DFT results

SevenNet-0 (machine-learned potential) gives the uranium iron phosphide UFe2P2 [No. 139] a conventional cell volume (Z = 2) of 135.4 Å³.